Simulation summary

triclinic Tl₂BeSnF₆ [P1] by r²SCAN → formation energy per atom -2.54 eV per atom
trigonal Rb₂Sc₂In₂O₇ [P3̄1m] by r²SCAN → formation energy per atom -2.52 eV per atom
TiIr3O8 [R-3] by HSE06 (remark: doubtful: it includes the strain energy of another functional's geometry) → formation energy per atom -1.19 eV per atom
monoclinic V₂FePt₈ [C2/m] by r²SCAN → formation energy per atom -0.42 eV per atom